- AgC2O6Sc (space group C2/c, #15): r2SCAN vibrational entropy (50 K) 22 J/(mol K), vibrational entropy (100 K) 63 J/(mol K), vibrational entropy (200 K) 137 J/(mol K), vibrational entropy (298 K) 195 J/(mol K), vibrational entropy (600 K) 324 J/(mol K), vibrational entropy (1000 K) 436 J/(mol K)
- D03 AlCu3: r2SCAN vibrational entropy (50 K) 14.4 J/(mol K), vibrational entropy (100 K) 42.8 J/(mol K), vibrational entropy (200 K) 93.6 J/(mol K), vibrational entropy (298 K) 128.8 J/(mol K), vibrational entropy (600 K) 196.0 J/(mol K), vibrational entropy (1000 K) 246.0 J/(mol K)
- 3R-tantalum diselenide (TaSe2) (space group R3m, #160): r²SCAN+rVV10 vibrational entropy (50 K) 11.1 J/(mol K), vibrational entropy (200 K) 75.3 J/(mol K), vibrational entropy (298 K) 102.6 J/(mol K), vibrational entropy (600 K) 153.3 J/(mol K), vibrational entropy (1000 K) 191.4 J/(mol K)
- langbeinite K2Ni2O12S3: r²SCAN+U vibrational entropy (50 K) 38 J/(mol K), vibrational entropy (100 K) 124 J/(mol K), vibrational entropy (200 K) 274 J/(mol K), vibrational entropy (298 K) 390 J/(mol K), vibrational entropy (600 K) 648 J/(mol K), vibrational entropy (1000 K) 868 J/(mol K)
- Ba2LaInS5 (space group Cmc21): r²SCAN+rVV10 vibrational entropy (50 K) 45.0 J/(mol K), vibrational entropy (100 K) 120.6 J/(mol K), vibrational entropy (200 K) 241.2 J/(mol K), vibrational entropy (298 K) 323.1 J/(mol K), vibrational entropy (600 K) 475.2 J/(mol K), vibrational entropy (1000 K) 588.6 J/(mol K)
- YAgP2Se6 (space group P-31c): r²SCAN+rVV10 vibrational entropy (50 K) 77 J/(mol K), vibrational entropy (100 K) 168 J/(mol K), vibrational entropy (200 K) 299 J/(mol K), vibrational entropy (298 K) 387 J/(mol K), vibrational entropy (600 K) 553 J/(mol K), vibrational entropy (1000 K) 679 J/(mol K)
- AgGeO(AsO4) (space group C2/c): r2SCAN vibrational entropy (50 K) 12.8 J/(mol K), vibrational entropy (100 K) 44.0 J/(mol K), vibrational entropy (200 K) 108.0 J/(mol K), vibrational entropy (298 K) 161.6 J/(mol K), vibrational entropy (600 K) 279.2 J/(mol K), vibrational entropy (1000 K) 375.2 J/(mol K)
- Sc4AsTe3 (space group Cmmm): r2SCAN vibrational entropy (50 K) 35.2 J/(mol K), vibrational entropy (100 K) 107.2 J/(mol K), vibrational entropy (200 K) 219.2 J/(mol K), vibrational entropy (298 K) 293.6 J/(mol K), vibrational entropy (600 K) 428.8 J/(mol K), vibrational entropy (1000 K) 530.4 J/(mol K)
- AgZnMn4Se8 (space group F-43m): r2SCAN vibrational entropy (50 K) 70 J/(mol K), vibrational entropy (100 K) 200 J/(mol K), vibrational entropy (200 K) 398 J/(mol K), vibrational entropy (298 K) 528 J/(mol K), vibrational entropy (600 K) 767 J/(mol K), vibrational entropy (1000 K) 944 J/(mol K)
- LaPS (space group Pnma): r2SCAN vibrational entropy (50 K) 7.2 J/(mol K), vibrational entropy (100 K) 27.0 J/(mol K), vibrational entropy (200 K) 64.5 J/(mol K), vibrational entropy (298 K) 90.9 J/(mol K), vibrational entropy (600 K) 141.3 J/(mol K), vibrational entropy (1000 K) 179.1 J/(mol K)
- BiIn3S6 (space group P21/m, #11): r²SCAN+rVV10 vibrational entropy (50 K) 54 J/(mol K), vibrational entropy (100 K) 130 J/(mol K), vibrational entropy (200 K) 257 J/(mol K), vibrational entropy (298 K) 346 J/(mol K), vibrational entropy (600 K) 513 J/(mol K), vibrational entropy (1000 K) 639 J/(mol K)
- Mg7Si2O8(OH)6 (space group P63): r2SCAN vibrational entropy (50 K) 6 J/(mol K), vibrational entropy (100 K) 52 J/(mol K), vibrational entropy (200 K) 203 J/(mol K), vibrational entropy (298 K) 354 J/(mol K), vibrational entropy (600 K) 719 J/(mol K), vibrational entropy (1000 K) 1035 J/(mol K)
- AgBa2O6Te (space group I4/m, #87): r2SCAN vibrational entropy (50 K) 27 J/(mol K), vibrational entropy (100 K) 83 J/(mol K), vibrational entropy (200 K) 184 J/(mol K), vibrational entropy (298 K) 261 J/(mol K), vibrational entropy (600 K) 418 J/(mol K), vibrational entropy (1000 K) 541 J/(mol K)
- Co5MnSe8 (space group F-43m, #216): r2SCAN vibrational entropy (50 K) 29 J/(mol K), vibrational entropy (100 K) 118 J/(mol K), vibrational entropy (200 K) 290 J/(mol K), vibrational entropy (298 K) 413 J/(mol K), vibrational entropy (600 K) 647 J/(mol K), vibrational entropy (1000 K) 823 J/(mol K)
- Cu2S3Ti (space group C2/m, #12): r2SCAN vibrational entropy (50 K) 17.4 J/(mol K), vibrational entropy (100 K) 54.0 J/(mol K), vibrational entropy (200 K) 123.0 J/(mol K), vibrational entropy (298 K) 174.0 J/(mol K), vibrational entropy (600 K) 273.0 J/(mol K), vibrational entropy (1000 K) 348.0 J/(mol K)
- FKNb2O6Sr (space group Immm, #71): r2SCAN vibrational entropy (50 K) 21 J/(mol K), vibrational entropy (100 K) 73 J/(mol K), vibrational entropy (200 K) 176 J/(mol K), vibrational entropy (298 K) 256 J/(mol K), vibrational entropy (600 K) 425 J/(mol K), vibrational entropy (1000 K) 559 J/(mol K)